Simulation summary

| compound | space group | method | remark | magnetic moment [μB/formula unit] |
|---|---|---|---|---|
| Mo3GeB4 | No. 187 | DFT (r2SCAN) | - | 0.00 |
| NaGe2H2(OH) | No. 166 | r2SCAN+rVV10 | - | 0.00 |
| Sr2La8TiSi5O26 | No. 1 | DFT (r2SCAN) | - | 0.00 |
| Ce2Co3P2N2 | Cmcm | r2SCAN+rVV10 | the magnetic order is undecided | 3.62 |
| (P4N4Br8)(Br2)2 | No. 2 | r2SCAN+D4 | - | 0.00 |
| FeCoPdNi | No. 47 | DFT (PBE) | another spin order may be lower | 5.69 |
| Fe2ScTiO6 | No. 146 | r2SCAN+U | - | 1.0 |
| SrRh3Pb5 | No. 191 | DFT (r2SCAN) | - | 0.00 |
| hexagonal WSi2 | P6222 | DFT (r2SCAN) | - | 0.00 |
| Zn2Cr3FeO8 | No. 12 | PBE+U | another spin order may be lower | 2.00 |
| MnCu4ZnGa2 | No. 123 | EV93 | another spin order may be lower | 3.35 |
| AgCoPO4 | No. 2 | r2SCAN+U | - | 0.00 |
| Fe2Ni5Rh | No. 55 | DFT (r2SCAN) | - | 10.66 |
| Mn2O3 | Pbca | DFT (PBE) | in its own antiferromagnetic order | 0.00 |
| Mn3Co5RuBi3 | No. 44 | DFT (PBEsol) | another spin order may be lower | 17.00 |
| Co2Al5 | No. 194 | DFT (r2SCAN) | - | 0.00 |